DFT results

When a ZnO(11-20)/Cu2CdSnTe4(101) stack is calculated with r2SCAN+rVV10, the work of separation is 0.78 J m-2, the shortest interatomic distance across the interface is 2.14 Å and the interface dipole (ID) is 0.46 eV.
When Na2MnSnCl6 (R3) is calculated with r2SCAN+U+rVV10, the average Bader volume of Na is 9.2 Å^3, the average Bader volume of Mn is 11.6 Å^3, the average Bader volume of Sn is 22.4 Å^3 and the average Bader volume of Cl is 32.5 Å^3.
When Ca3HfTi2Ir3Ga3 (Imm2) is calculated with PBEsol, the bulk modulus K is 133 GPa.
When Cs2AgMgF6 (P4/mmm) is calculated with r2SCAN, the average Bader volume of Cs is 29.1 Å^3, the average Bader volume of Ag is 14.8 Å^3, the average Bader volume of Mg is 4.8 Å^3 and the average Bader volume of F is 14.0 Å^3.
We ran r2SCAN on Mg3Pt2Hg (P4/mmm) and found that its bulk modulus K is 87 GPa.
We ran HSE06 on In3AlPAs3 (R3m) (remark: without LO-TO splitting) and found that its highest phonon wavenumber at q = 0 (without LO–TO splitting) is 367 cm⁻¹.
When Y4Ru3Cu (P4/mmm) is calculated with r2SCAN, the average Bader charge of Y is 1.51 e, the average Bader charge of Ru is -1.67 e and the average Bader charge of Cu is -1.01 e.
When a VN(100)/NbP(001) stack is calculated with r2SCAN+rVV10, the shortest interatomic distance across the interface is 2.10 Å.
We ran r2SCAN on YPt7Ge2 (I4/mmm) and found that its unscreened Drude plasma frequency ħω_p is 4.26 eV, its lowest unscreened intraband plasma energy over electric-field directions is 3.77 eV, its lowest plasmon excitation energy is 18.94 eV, its fraction of incident sunlight absorbed by an opaque specimen is 43 %, its luminous transmittance of a 10 nm thick film is 18 % and its hyperbolic spectral bandwidth Δ(ħω) is 0.00 eV.
We ran r2SCAN on Dy3SnC(111) (Pm-3m) (terminated by a half-occupied layer of C over Dy3Sn) and found that its work function Φ is 3.9 eV.
We ran r2SCAN+rVV10 on CuAu2InO6 (C2/c) and found that its G is 29.5 GPa, its E is 79.6 GPa, its Poisson's ratio σ is 0.35, its volumetric mass density is 8.75 g cm⁻³, its bulk modulus (K) is 61.9 GPa and its universal elastic anisotropy index is 9.5.
We ran r2SCAN on VIr (Cmmm) and found that its lightness (L*) is 83, its color coordinate a* is -1, its CIE b* is -1 and its colour coordinate C* (CIELAB) is 1.